When ScIr2Hf [Fm-3m] is calculated with r²SCAN, the density is 14.79 g/cm³, the mean distance to the nearest neighbour is 2.809 Å, the lattice constant a is 6.487 Å and the mean distance from the Hf site to its 8 nearest neighbours is 2.809 Å.
When In₂AlAs₃ [I4̄m2, tetragonal] is calculated with r²SCAN+rVV10, the density is 5.09 g/cm³, the energy above competing phases is 13 meV/atom and the cohesive energy is 3.47 eV/atom.
When Co₂₈Ni [I4̄3m, cubic] is calculated with r²SCAN, the density is 9.01 g/cm³, the cohesive energy is 4.68 eV/atom and the states at Fermi level is 0.77 per eV per atom.
We ran r²SCAN on CrNb₉O₇ [P4/mmm, tetragonal] and found that its density is 7.45 g/cm³, its cohesive energy is 6.55 eV/atom and its states at Fermi level is 0.284 per eV per atom.